r2SCAN predicts that Ni5Pt6Sb (Immm) has a minimum Ni–Pt interatomic distance of 2.58 angstrom and a minimum Pt–Sb interatomic distance of 2.71 angstrom.